Computed values

r2SCAN predicts that PbSiTeO₆ [P-6c2, No. 188] has an elastic modulus C13 of 63.84 GPa, an elastic modulus C33 of 151.5 GPa, an elastic modulus C44 of 36.40 GPa, a Hill-averaged Poisson ratio of 0.310, a longitudinal sound velocity vl (polycrystalline) of 5.562 km s⁻¹ and a speed of sound (shear waves, polycrystal) of 2.919 km s⁻¹.
HSE12s gives NbAlO₄ [I4₁md, No. 109] an elastic modulus C13 of 166.2 GPa, an elastic modulus C33 of 513.9 GPa, an elastic modulus C44 of 134.0 GPa, a Hill-averaged Poisson ratio of 0.273, a longitudinal sound velocity vl (polycrystalline) of 9.092 km s⁻¹ and a speed of sound (shear waves, polycrystal) of 5.080 km s⁻¹.